First-principles data

Calculations on TlFe3(SO4)2(OH)6 (R-3m) (at 300 K) with r2SCAN+U yield a median MFP of heat-carrying phonons of 14 nm, a median phonon group velocity (heat-carrying modes) of 1.9 km s⁻¹ and a τ_median of heat-conducting phonons of 8.0 ps.
Calculations on lithium calcium hafnium fluoride (Li2CaHfF8) (I-4, no. 82) (T/K = 600) with r²SCAN yield a lattice thermal conductivity along the a axis within a single 100 nm grain of 1.9 W/(m·K), a single-grain lattice thermal conductivity κ_l (b axis, 100 nm grain) of 1.9 W/(m·K) and an intragranular κ_lat along the c axis (grain size 100 nm) of 1.9 W/(m·K).
Calculations on the Hf-Rh-Pd compound Hf3Rh2Pd (P4/mmm, no. 123) with r²SCAN yield a bulk elastic modulus of 179 GPa.
Calculations on the Mg-Zr-Pt compound MgZr3Pt2 (P4/mmm, no. 123) with r²SCAN yield a c33 of 148.1 GPa, a c44 of 36.42 GPa, a ν_VRH of 0.379, an aggregate compressional wave velocity V_P of 4.168 km s⁻¹, a polycrystalline transverse sound velocity of 1.839 km s⁻¹ and a Debye temperature (elastic) of 230.2 K.
With HSE06, we obtain for gold silver antimonide (Au2AgSb) (P4/mmm, no. 123) a theoretical electronic band gap of 0.0 eV.
With GGA-PBEsol, we obtain for the Ti-Pt-Au-Cu compound TiPtAuCu (I-4m2, no. 119) a lowest optical-branch frequency at the BZ center (negative for an imaginary mode) of 92.61 cm⁻¹.
With HSE06 + spin-orbit coupling, we obtain for calcium magnesium bismuth antimonide (Ca2MgBiSb) (Cmc2_1, no. 36) an undoped c-axis Seebeck coefficient at room temperature of 535 μV/K, an undoped c-axis Seebeck coefficient at 600 K of 291 μV/K and an undoped c-axis Seebeck coefficient at 900 K of 206 μV/K.
With r²SCAN, we obtain for VCs2O4H (Cmc2_1, no. 36) an energy above the ground-state hull of 69 meV per atom, a cohesive energy of 4.61 eV per atom and a density of 3.68 g/cm³.